Simulation summary

With r2SCAN, we obtain for tetragonal MgHfIrPt in I-4m2 a permittivity at 633 nm (ε1) of -5.8 and a permittivity at 633 nm (ε2) of 18.
With r2SCAN, we obtain for cubic MnCoNiZn in F-43m a permittivity at 633 nm (ε1) of -2.0 and a permittivity at 633 nm (ε2) of 27.
With r2SCAN, we obtain for tetragonal Zr2Rh2Au in P4/mbm a permittivity at 633 nm (ε1) of 2.0 and a permittivity at 633 nm (ε2) of 17.
Calculations on orthorhombic ordered Sr0.5Ca0.5Si in Amm2 with r2SCAN yield a permittivity at 633 nm (ε1) of 12 and a permittivity at 633 nm (ε2) of 7.2.
With r2SCAN, we obtain for trigonal Zr8Ga2C3N3 in P-3m1 a permittivity at 633 nm (ε1) of -2.1 and a permittivity at 633 nm (ε2) of 23.
Calculations on tetragonal Y4Ru3Cu in P4/mmm with r2SCAN yield a permittivity at 633 nm (ε1) of -3.7 and a permittivity at 633 nm (ε2) of 16.
Calculations on ThS in Fm-3m with r2SCAN yield a permittivity at 633 nm (ε1) of -12 and a permittivity at 633 nm (ε2) of 5.5.
With r2SCAN+rVV10, we obtain for 1T-vanadium disulfide a permittivity at 633 nm (ε1) of 6.1 and a permittivity at 633 nm (ε2) of 14.